DFT results

Compound & Space group & Case & Theory & Remark & Result \\
\hline
orthorhombic yttrium nickel antimonide Y₅NiSb₂ & Pnma & 121Sb Mössbauer resonance & r2SCAN+rVV10 & - & isomer shift against InSb (Sb) 1.78 mm/s; quadrupole coupling (Sb) 2.51 mm/s; field gradient Vzz (Sb) -5.72 ×10²¹ V/m²; field gradient's asymmetry (Sb) 0.77 \\
rhombohedral sodium cobalt tin sulfide Na₃CoSn₃S₈ & R3̄m & - & r2SCAN meta-GGA & - & energy above hull 52 meV/atom; cohesive energy 3.53 eV/atom; density 3.80 g/cm³; formation energy with spin-orbit coupling -0.768 eV/atom \\
orthorhombic intermetallic YRuCu & Imma & - & r2SCAN meta-GGA & - & field gradient Vzz (Y) -1.98 ×10²¹ V/m²; field gradient's asymmetry (Y) 0.31; field gradient Vzz (Ru) -4.53 ×10²¹ V/m²; field gradient's asymmetry (Ru) 0.38; quadrupole coupling size (Ru) 50.4 MHz; highest NQR line (Ru) 14.7 MHz \\
vertical MoSe₂/Bi₂Se₃ heterostructure of monolayers & - & - & r2SCAN+rVV10 with HSE06 band edges & - & electron barrier from the lower sheet into the upper 1.54 eV \\
rhombohedral Al₈NAs₄Sb₃ & R3m & - & PET-OMat-S (machine-learned potential) & - & volume 24.2 Å³ per atom \\
tetragonal intermetallic Sc₅Pd₂Bi & I4/mcm & - & r2SCAN meta-GGA & - & electrons outside the atoms per formula unit 0.24 \\
MgZn2Se3 & Cc & - & r2SCAN meta-GGA & - & elastic constant (C46) -9.3 GPa \\
Ruddlesden-Popper Sr2TiO4 & I4/mmm & O migration by the vacancy mechanism, charge: -2, path: the easiest & HSE06 on a learned potential's paths & - & migration barrier 0.54 eV \\
orthorhombic hafnium zirconium nitride Hf₅Zr₃N₂ & Ibam & (100) surface plane & r2SCAN meta-GGA & - & surface energy 1.61 J/m² \\
triclinic gold indium oxide AuIn₃O₆ & P1̄ & - & r2SCAN meta-GGA & - & elastic constant (C11) 243 GPa; elastic constant (C12) 111 GPa; elastic constant (C13) 131 GPa; elastic constant (C22) 370 GPa; elastic constant (C23) 126 GPa; elastic constant (C33) 237 GPa \\
triclinic SrZnVP₂O₈ & P1̄ & - & r2SCAN+U shifted to the HSE06 gap & - & refractive index at 589 nm (at 29° from b) 1.72; refractive index at 589 nm (at 26° from c) 1.73; refractive index at 589 nm (at 39° from a) 1.75 \\
Cd3PCl3 & P-3m1 & - & r2SCAN+rVV10 & - & rms displacement along one axis at 0 K (Cd) 0.050 Å; rms displacement along one axis at 0 K (P) 0.051 Å; rms displacement along one axis at 0 K (Cl) 0.062 Å \\
hexagonal manganese tungsten carbide MnWC₂ & P6₃/mmc & - & SevenNet-0 (machine-learned potential) & without LO-TO splitting & highest zone-center phonon frequency 679 cm⁻¹ \\
tetragonal strontium gold lithium silicide SrAuLiSi₂ & I4̄m2 & - & r2SCAN meta-GGA & - & resistivity from phonons at 300 K (in the basal plane) 20.11 μΩ cm; resistivity from phonons at 300 K (along c) 13.51 μΩ cm; electron-phonon coupling constant λ 0.341; electrons' mean free path at 300 K 9.572 nm \\
orthorhombic titanium nickel palladium germanide Ti₃NiPd₂Ge₃ & Amm2 & +4.5% uniaxial strain along [100] & DFT (PBEsol) & - & volume 14.9 Å³ per atom \\
monoclinic intermetallic Sr₄PdSn & C2/c & - & r2SCAN meta-GGA & - & states at Fermi level with spin-orbit coupling 0.55 per eV per atom \\
monoclinic CdCu₂SiSeS₃ & Cm & - & r2SCAN meta-GGA & - & elastic constant (C11) 134 GPa; elastic constant (C12) 45.1 GPa; elastic constant (C13) 62.4 GPa; elastic constant (C22) 127 GPa; elastic constant (C23) 65.2 GPa; elastic constant (C33) 95.1 GPa \\
monoclinic strontium aluminum oxide SrAl₂O₄ & C2 & conduction electrons & HSE06 + spin-orbit coupling & - & highest power factor over relaxation time (300 K) 2.7 ×10¹⁰ W/(m K² s); highest power factor over relaxation time (600 K) 7.6 ×10¹⁰ W/(m K² s); highest power factor over relaxation time (900 K) 14 ×10¹⁰ W/(m K² s) \\
monoclinic MgCuAs₂O₇ & P2₁/c & - & r2SCAN meta-GGA & - & isochoric specific heat at 298 K 0.567 J/(g K) \\
tetragonal intermetallic CaCoSn₃ & I4mm & - & r2SCAN meta-GGA & - & nearest neighbours (Co–Sn) 2.40 Å; nearest neighbours (Ca–Sn) 3.33 Å \\
tetragonal intermetallic Rh₂AgSn₂ & P4/mbm & - & r2SCAN meta-GGA & - & mean Bader basin volume (Rh) 17.8 Å³; mean Bader basin volume (Ag) 18.6 Å³; mean Bader basin volume (Sn) 17.0 Å³ \\
rhombohedral Rb₂MgSe₂O₆ & R3̄m & - & r2SCAN shifted to the HSE06 gap & - & onset of direct absorption at 1 per μm 6.15 eV; calculated onset above band gap 0.04 eV; onset of direct absorption at 10 per μm 6.17 eV; direct absorption at 589 nm 0.00 per μm; efficiency of an ideal solar cell 0.5 μm thick by direct absorption 0.0 % \\
orthorhombic intermetallic La₄PdGa₃ & Pmm2 & - & r2SCAN meta-GGA & - & bulk modulus 54 GPa \\
monoclinic strontium iron uranium oxide Sr₂FeUO₆ & P2₁/c & - & r2SCAN+U & - & bulk modulus 119 GPa \\
Ta6Cr5Mn & Immm & - & r2SCAN meta-GGA & - & resistivity times mean free path along worst axis 9.77 ×10⁻¹⁶ Ω m²; spin polarisation of current -24 % \\
tetragonal manganese nickel antimonide MnNi₅Sb & P4/mmm & - & r2SCAN meta-GGA & - & magnetisation 0.70 T; spin polarisation at Fermi level -25 % \\
monoclinic intermetallic Ba₃Rh₂Zn₄ & C2/m & - & r2SCAN meta-GGA & - & nearest neighbours (Rh–Zn) 2.47 Å; nearest neighbours (Ba–Zn) 3.35 Å; nearest neighbours (Ba–Rh) 3.37 Å \\
orthorhombic intermetallic ZrTi₂Ru₃ & Cmmm & - & r2SCAN meta-GGA & - & bulk modulus 213 GPa \\
monoclinic uranium osmium silicide U₂Os₃Si₅ & C2/c & - & r2SCAN meta-GGA & - & mean Bader charge (U) 1.62 e; mean Bader charge (Os) -1.61 e; mean Bader charge (Si) 0.32 e \\
Mg2RhIn2 & I41/amd & - & r2SCAN meta-GGA & - & states at the Fermi level per eV per atom of its element (Rh 4d) 0.58; states at the Fermi level per eV per atom of its element (In 5s) 0.073; states at the Fermi level per eV per atom of its element (In 5p) 0.51 \\
GaPSe4 & P-42c & - & optB86b-vdW & - & formation energy -0.23 eV per atom \\
Cu2HgGeTe2Se2 & C2 & Se vacancy, in the growth that favours it most & r2SCAN+rVV10 with HSE06 band edges & - & formation energy with Fermi level at valence band top (charge 0) 1.13 eV; formation energy with Fermi level at valence band top (charge -1) 1.97 eV; formation energy with Fermi level at valence band top (charge -2) 2.29 eV \\